DFT results

r2SCANh predicts that AsMg2SbSr (P3m1) has a calculated minimum direct band gap of 1.927 eV.

r²SCAN gives O4SnZr (Cmmm) (at T = 600 K) a heat-carrier mean free path (median) of 25 nm, a median group velocity of heat-carrying phonons of 4.0 km s⁻¹ and a median heat-carrier lifetime of 6.0 ps.

PBEsol predicts that KTlC2O6 (R-3) has a mean atomic volume of 13.9 Å3/atom.

r²SCAN predicts that Ce6Mg23Sb (Fm-3m) has a Drude plasma energy ħΩ_p of 1.87 eV, a root-mean-square Fermi velocity of 2.16 ×10⁵ m/s, a product of resistivity and mean free path of 33.7 ×10⁻¹⁶ Ω m² and a spin polarization P of the electric current of -1 %.